Simulation summary

Ca2RhPt3Si4 [C222], Si-site Ge (site 3 of 3), 1 in 12 / HISS / D(E) averaged from about 0.4 eV below to about 0.4 eV above EF: 0.263 states/eV per atom